| Crystal | Symmetry | Case | Method | Wavenumber below which vibrational modes carry 50% of the heat current [1/cm] | Wavenumber below which vibrational modes carry 90% of the heat current [1/cm] |
|---|---|---|---|---|---|
| orthorhombic ZnInON | Pmc21, no. 26 | at T = 300 K | r2SCAN | 62 | 135 |
| cubic FrY3F10 | Fm-3m, no. 225 | at T = 600 K | r2SCAN | 49 | 173 |
| Cu2CdSiTe2Se2 | Fmm2 | at 300 K | r2SCAN+rVV10 | 27 | 66 |
| rhombohedral CaIn2SnO6 | R3, no. 146 | at T = 600 K | r2SCAN | 60 | 147 |
| distorted-rutile NbO2 | I41/a, no. 88 | at T = 600 K | r2SCAN | 82 | 206 |
| rhombohedral Ba3Mn2O8 | R-3m, no. 166 | at T = 300 K | r2SCAN+U | 63 | 330 |
| cubic MgAgSb | F-43m, no. 216 | at T = 300 K | r2SCAN+rVV10 | 39 | 82 |
| rhombohedral MgMnIn4S8 | R3m, no. 160 | at T = 600 K | r2SCAN | 31 | 75 |
| orthorhombic ScNbPd2Sn2 | Pmn21, no. 31 | at T = 300 K | r2SCAN | 52 | 101 |
| Na4OI2 | I4/mmm | at 300 K | r2SCAN | 38 | 188 |
| monoclinic CsBiO2 | C2/c, no. 15 | at T = 300 K | r2SCAN | 32 | 298 |
| Gd3SbO3 | C2/m | at 300 K | r2SCAN | 48 | 134 |
| monoclinic AuSbSe | Cm, no. 8 | at T = 300 K | r2SCAN+rVV10 | 40 | 68 |
| hexagonal ordered In0.25Al0.75Te | P63mc, no. 186 | at T = 300 K | r2SCAN+rVV10 | 54 | 85 |